| formula | space group | theory | unit cell volume (18 atoms) [Å³] |
|---|---|---|---|
| GeC₂O₆ | C2, No. 5 | PBE | 166.9 |